Simulation summary

We ran DFT-PBEsol on Na1 O9 Rb2 Ta3 (space group P-3m1) (constrained to the K2NaTa3O9 lattice) and found that its calculated smallest direct gap is 2.321 eV. We ran GW (G₀W₀@r²SCAN) on hexagonal diamond silicon (+3% (10-10) biaxial strain, out-of-plane dimension fixed) and found that its calculated smallest direct gap is 1.626 eV. As measured, unstrained Si (phase not stated) has a smallest direct gap of 3.4 eV (4 K). When Bi1 O6 Sb1 Zn2 (space group R-3) is calculated with DFT-HSE06, the calculated smallest direct gap is 3.666 eV and the median of the energy distribution of optical transitions is 8.291 eV. When Ag1 F6 K1 Pt1 (space group P312) (constrained to the RbAgPtF6 lattice) is calculated with DD-PBE0, the calculated smallest direct gap is 7.268 eV. We ran DFT-HSE06 on Mg1 Se2 Sn1 (space group P3m1) and found that its calculated smallest direct gap is 1.852 eV. We ran r²SCAN+D3(BJ) on ordered Ga0.2Al0.8N (space group R3m) and found that its calculated smallest direct gap is 3.826 eV. We ran DFT-HSE06 on Zr3TiSe8 (space group Cmmm) (+3% uniaxial strain along [010]) and found that its calculated smallest direct gap is 0.601 eV, its strain energy Es is 8.544 meV per atom and its σ_uniaxial (tensile > 0) is 3.572 GPa. We ran OFR2 on La1 O6 Pb1 Sr1 Ta1 (space group Cm) (constrained to the BaSrLaTaO6 lattice) and found that its calculated smallest direct gap is 3.347 eV. When Cd2Mg2STe3 (space group P3m1) is calculated with DFT-HSE06, the calculated smallest direct gap is 1.939 eV and the harmonic average of the effective mass of holes over crystal directions is 0.360 m_0. We ran DFT-HSE06 on PtN2 (space group Pa-3) (+0.8% biaxial strain in the (001) plane) and found that its calculated smallest direct gap is 2.701 eV, its strain energy Es is 3.310 meV per atom and its average of the two in-plane principal stresses (tension taken as positive) is 7.128 GPa. When PbBr2 (space group Pnma) (on the lattice of PbCl2) is calculated with DFT-HSE06, the calculated smallest direct gap is 4.045 eV. When Al1 Bi1 F6 (space group R-3) is calculated with DFT (LDA), the calculated smallest direct gap is 5.338 eV.